monoclinic LaTa₃O₉ (space group P2₁/m, no. 11), vacant La site; HSE06 (remark: By its imaginary polar vibration the perfect crystal would distort at 0 K, and these numbers are for the undistorted form); transition level below conduction band (+1/0): 3.78 eV; transition level below conduction band (0/-1): 3.77 eV; transition level above valence band (-1/-3): 1.02 eV; transition level below conduction band (-1/-3): 3.63 eV
monoclinic K₂AgAuTe₂ (space group C2/m, no. 12); HSE06; calculated band gap: 2.58 eV
YPtSb (space group F-43m), (110) surface, ending in YPtSb over YPtSb; r2SCAN; tensile surface stress averaged over directions: 1.3 N/m
rhombohedral K₂SrSnCl₆ (space group R3, no. 146); r²SCAN with spin–orbit coupling; valence spin splitting: 0.00 meV; conduction spin splitting: 28 meV; conduction spin splitting coefficient α: 0.27 eV Å
ScPb2TaO6 (space group P4/mcc); HSE06; calculated band gap: 3.17 eV
monoclinic CaLaMnCrO₆ (space group Pc, no. 7); r2SCAN; Curie temperature: 215 K; mean field temperature: 305 K; Curie Weiss temperature: -345 K; magnon bandwidth: 61 meV
orthorhombic La₂Pd₄Cu₃ (space group Cmce, no. 64); r2SCAN; resistivity times mean free path along worst axis: 24.7 ×10⁻¹⁶ Ω m²
rhombohedral ordered Mg₀.₂Cd₀.₈Se (space group R3m, no. 160), mobile holes (h⁺); r²SCAN with spin–orbit coupling; Seebeck coefficient at 600 K (doping 1e+18 per cm³): 578 μV/K; Seebeck coefficient at 600 K (doping 1e+19 per cm³): 382 μV/K; Seebeck coefficient at 600 K (doping 1e+20 per cm³): 205 μV/K; Seebeck coefficient at 600 K (doping 1e+21 per cm³): 89 μV/K
monoclinic Ag₂Sn₃Se₄ (space group C2/m, no. 12), (110)-oriented surface, Sn termination above AgSe; r²SCAN+rVV10; tensile surface stress averaged over directions: -0.2 N/m
trigonal TlMnSbCl₆ (space group P312, no. 149); r²SCAN+U+rVV10; hole mass (in the ab plane): 2.7 m_e; hole mass (along c): 2.0 m_e
ScAgSe2 (space group P3m1); HSE06; elastic constant C33: 102.9 GPa; elastic constant C44: 11.84 GPa; Poisson's ratio (Hill average): 0.357; longitudinal speed of sound in a polycrystal: 3.999 km/s; transverse speed of sound in a polycrystal: 1.886 km/s; elastic Debye temperature: 219.1 K
BaCaCuS3 (space group C2/m); r2SCAN; nearest neighbours (Cu–S): 2.28 Å; nearest neighbours (Ca–S): 2.76 Å; nearest neighbours (Ba–S): 3.18 Å